Computed values

| Compound | Symmetry | Functional | Remark | Result |
|---|---|---|---|---|
| GaNi₂SbZr₂ | No. 122 | r2SCAN+SOC | The undoped crystal's own electrons and holes change the coefficient by 10 μV/K or more up to 10¹⁸ per cm³ at 600 K and up to 10²⁰ at 900 K, and the second set's often at heavier doping and lower temperature too. Those values, of which some even have their sign reversed, hang on the gap, and on giving electrons and holes the same relaxation time. HSE06 gives these bands a gap of 0.71 eV | thermoelectric power of the undoped crystal at 600 K with density-of-states scattering -576 μV/K; thermoelectric power of the undoped crystal at 900 K with density-of-states scattering -421 μV/K |
| Li₂SnZn | No. 225 | HSE06+SOC | - | thermoelectric power of the undoped crystal at 300 K with density-of-states scattering 1 μV/K; thermoelectric power of the undoped crystal at 600 K with density-of-states scattering 2 μV/K; thermoelectric power of the undoped crystal at 900 K with density-of-states scattering 2 μV/K |
| Pt5GaP | P4/mmm | r2SCAN+SOC | The undoped crystal's own electrons and holes change the coefficient by 10 μV/K or more up to 10²⁰ per cm³ at 300 K, up to 10²¹ at 600 K and up to 10²¹ at 900 K, and the second set's often at heavier doping and lower temperature too. Those values, of which some even have their sign reversed, hang on the overlap, and on giving electrons and holes the same relaxation time. r2SCAN can close a real gap. HSE06 gives these bands no gap | thermoelectric power of the undoped crystal at 300 K with density-of-states scattering 4 μV/K; thermoelectric power of the undoped crystal at 600 K with density-of-states scattering 7 μV/K; thermoelectric power of the undoped crystal at 900 K with density-of-states scattering 8 μV/K |
| Sr2Zn2As3 | C2/m | r2SCAN+SOC | The undoped crystal's own electrons and holes change the coefficient by 10 μV/K or more up to 10¹⁹ per cm³ at 600 K and up to 10¹⁹ at 900 K, and the second set's often at heavier doping and lower temperature too. Those values hang on the gap, and on giving electrons and holes the same relaxation time. r2SCAN usually makes a gap too narrow. HSE06 gives these bands a gap of 0.65 eV | thermoelectric power of the undoped crystal at 300 K with density-of-states scattering -369 μV/K; thermoelectric power of the undoped crystal at 600 K with density-of-states scattering -80 μV/K; thermoelectric power of the undoped crystal at 900 K with density-of-states scattering 12 μV/K |
| gold(I) bromide (AuBr) | No. 138 | r2SCAN+SOC | - | thermoelectric power of the undoped crystal at 900 K with density-of-states scattering -492 μV/K |
| CF₂Y₂ | No. 164 | r2SCAN+SOC | The undoped crystal's own electrons and holes change the coefficient by 10 μV/K or more up to 10¹⁸ per cm³ at 900 K, and the second set's often at heavier doping and lower temperature too. Those values hang on the gap, and on giving electrons and holes the same relaxation time. r2SCAN usually makes a gap too narrow. HSE06 gives these bands a gap of 1.94 eV | thermoelectric power of the undoped crystal at 900 K with density-of-states scattering -808 μV/K |
| SrIn | Fdd2 | r2SCAN+SOC | The undoped crystal's own electrons and holes change the coefficient by 10 μV/K or more up to 10²⁰ per cm³ at 300 K, up to 10²¹ at 600 K and up to 10²¹ at 900 K, and the second set's often at heavier doping and lower temperature too. Those values, of which some even have their sign reversed, hang on the overlap, and on giving electrons and holes the same relaxation time. r2SCAN can close a real gap. HSE06 gives these bands no gap | thermoelectric power of the undoped crystal at 300 K with density-of-states scattering -30 μV/K; thermoelectric power of the undoped crystal at 600 K with density-of-states scattering -52 μV/K; thermoelectric power of the undoped crystal at 900 K with density-of-states scattering -59 μV/K |
| BaCaSi | No. 129 | HSE06+SOC | - | thermoelectric power of the undoped crystal at 300 K with density-of-states scattering -748 μV/K; thermoelectric power of the undoped crystal at 600 K with density-of-states scattering -384 μV/K; thermoelectric power of the undoped crystal at 900 K with density-of-states scattering -256 μV/K |
| B31 rhodium silicide | - | r2SCAN+SOC | The undoped crystal's own electrons and holes change the coefficient by 10 μV/K or more up to 10²¹ per cm³ at 300 K, up to 10²¹ at 600 K and up to 10²¹ at 900 K, and the second set's often at heavier doping and lower temperature too. Those values, of which some even have their sign reversed, hang on the overlap, and on giving electrons and holes the same relaxation time. HSE06 gives these bands no gap | thermoelectric power of the undoped crystal at 300 K with density-of-states scattering -11 μV/K; thermoelectric power of the undoped crystal at 600 K with density-of-states scattering -24 μV/K; thermoelectric power of the undoped crystal at 900 K with density-of-states scattering -36 μV/K |
| niobium oxytriiodide (NbOI₃) | No. 5 | HSE06+SOC | - | thermoelectric power of the undoped crystal at 900 K with density-of-states scattering 787 μV/K |
| As₄Cd₂GeSn | No. 82 | r2SCAN+SOC | The undoped crystal's own electrons and holes change the coefficient by 10 μV/K or more up to 10¹⁸ per cm³ at 300 K, up to 10¹⁹ at 600 K and up to 10²⁰ at 900 K, and the second set's often at heavier doping and lower temperature too. Those values, of which some even have their sign reversed, hang on the gap, and on giving electrons and holes the same relaxation time. r2SCAN usually makes a gap too narrow. HSE06 gives these bands a gap of 0.39 eV | thermoelectric power of the undoped crystal at 300 K with density-of-states scattering -69 μV/K; thermoelectric power of the undoped crystal at 600 K with density-of-states scattering -27 μV/K; thermoelectric power of the undoped crystal at 900 K with density-of-states scattering -20 μV/K |
| Sn5TeSe4 | C2/m | HSE06+SOC | - | thermoelectric power of the undoped crystal at 300 K with density-of-states scattering 96 μV/K; thermoelectric power of the undoped crystal at 600 K with density-of-states scattering 79 μV/K; thermoelectric power of the undoped crystal at 900 K with density-of-states scattering 69 μV/K |
| As₄Hf₂NiPd₃Zr | No. 6 | HSE06+SOC | - | thermoelectric power of the undoped crystal at 300 K with density-of-states scattering -4 μV/K; thermoelectric power of the undoped crystal at 600 K with density-of-states scattering 10 μV/K; thermoelectric power of the undoped crystal at 900 K with density-of-states scattering 21 μV/K |
| Br₄I₂PdRb₂ | No. 139 | r2SCAN+SOC | The undoped crystal's own electrons and holes change the coefficient by 10 μV/K or more up to 10¹⁸ per cm³ at 300 K, up to 10¹⁹ at 600 K and up to 10²⁰ at 900 K, and the second set's often at heavier doping and lower temperature too. Those values, of which some even have their sign reversed, hang on the gap, and on giving electrons and holes the same relaxation time. r2SCAN usually makes a gap too narrow. HSE06 gives these bands a gap of 0.85 eV | thermoelectric power of the undoped crystal at 300 K with density-of-states scattering -531 μV/K; thermoelectric power of the undoped crystal at 600 K with density-of-states scattering -304 μV/K; thermoelectric power of the undoped crystal at 900 K with density-of-states scattering -229 μV/K |
| diamond cubic silicon | - | HSE06+SOC | - | thermoelectric power of the undoped crystal at 600 K with density-of-states scattering -58 μV/K; thermoelectric power of the undoped crystal at 900 K with density-of-states scattering -12 μV/K |
| Cu₂MgSe₂ | No. 166 | r2SCAN+SOC | The undoped crystal's own electrons and holes change the coefficient by 10 μV/K or more up to 10¹⁸ per cm³ at 600 K and up to 10¹⁹ at 900 K, and the second set's often at heavier doping and lower temperature too. Those values, of which some even have their sign reversed, hang on the gap, and on giving electrons and holes the same relaxation time. r2SCAN usually makes a gap too narrow. HSE06 gives these bands a gap of 1.27 eV | thermoelectric power of the undoped crystal at 600 K with density-of-states scattering -527 μV/K; thermoelectric power of the undoped crystal at 900 K with density-of-states scattering -327 μV/K |
| Ru₃Sn₂Ta₂ | No. 160 | r2SCAN+SOC | The undoped crystal's own electrons and holes change the coefficient by 10 μV/K or more up to 10¹⁹ per cm³ at 600 K and up to 10¹⁹ at 900 K, and the second set's often at heavier doping and lower temperature too. Those values hang on the gap, and on giving electrons and holes the same relaxation time. HSE06 gives these bands a gap of 0.84 eV | thermoelectric power of the undoped crystal at 300 K with density-of-states scattering -407 μV/K; thermoelectric power of the undoped crystal at 600 K with density-of-states scattering -277 μV/K; thermoelectric power of the undoped crystal at 900 K with density-of-states scattering -162 μV/K |
| pyrochlore bismuth platinate | - | r2SCAN+SOC | The undoped crystal's own electrons and holes change the coefficient by 10 μV/K or more up to 10¹⁸ per cm³ at 600 K and up to 10¹⁹ at 900 K, and the second set's often at heavier doping and lower temperature too. Those values hang on the gap, and on giving electrons and holes the same relaxation time. r2SCAN usually makes a gap too narrow. HSE06 gives these bands a gap of 1.83 eV | thermoelectric power of the undoped crystal at 600 K with density-of-states scattering 628 μV/K; thermoelectric power of the undoped crystal at 900 K with density-of-states scattering 418 μV/K |
| BaCuBi | P63/mmc | r2SCAN+SOC | The undoped crystal's own electrons and holes change the coefficient by 10 μV/K or more up to 10²⁰ per cm³ at 300 K, up to 10²⁰ at 600 K and up to 10²⁰ at 900 K, and the second set's often at heavier doping and lower temperature too. Those values, of which some even have their sign reversed, hang on the overlap, and on giving electrons and holes the same relaxation time. r2SCAN can close a real gap | thermoelectric power of the undoped crystal at 300 K with density-of-states scattering 80 μV/K; thermoelectric power of the undoped crystal at 600 K with density-of-states scattering 73 μV/K; thermoelectric power of the undoped crystal at 900 K with density-of-states scattering 60 μV/K |
| CaSb₂Zn₂ | No. 164 | HSE06+SOC | - | thermoelectric power of the undoped crystal at 600 K with density-of-states scattering 68 μV/K; thermoelectric power of the undoped crystal at 900 K with density-of-states scattering 64 μV/K |
| BeLiSb | No. 186 | r2SCAN+SOC | The undoped crystal's own electrons and holes change the coefficient by 10 μV/K or more up to 10¹⁸ per cm³ at 900 K, and the second set's often at heavier doping and lower temperature too. Those values hang on the gap, and on giving electrons and holes the same relaxation time. r2SCAN usually makes a gap too narrow. HSE06 gives these bands a gap of 1.12 eV | thermoelectric power of the undoped crystal at 600 K with density-of-states scattering 637 μV/K; thermoelectric power of the undoped crystal at 900 K with density-of-states scattering 428 μV/K |
| GeIrP | No. 31 | HSE06+SOC | - | thermoelectric power of the undoped crystal at 300 K with density-of-states scattering 695 μV/K; thermoelectric power of the undoped crystal at 600 K with density-of-states scattering 343 μV/K; thermoelectric power of the undoped crystal at 900 K with density-of-states scattering 194 μV/K |
| Na5NpO6 | C2/m | r2SCAN+SOC | The undoped crystal's own electrons and holes change the coefficient by 10 μV/K or more up to 10¹⁹ per cm³ at 900 K, and the second set's often at heavier doping and lower temperature too. Those values hang on the gap, and on giving electrons and holes the same relaxation time. r2SCAN usually makes a gap too narrow. HSE06 gives these bands a gap of 2.94 eV; The holes are so heavy that they may hop rather than move in bands, which the calculation assumes | thermoelectric power of the undoped crystal at 900 K with density-of-states scattering 770 μV/K |
| AsSe₂ | No. 5 | r2SCAN+SOC | - | thermoelectric power of the undoped crystal at 600 K with density-of-states scattering 522 μV/K; thermoelectric power of the undoped crystal at 900 K with density-of-states scattering 352 μV/K |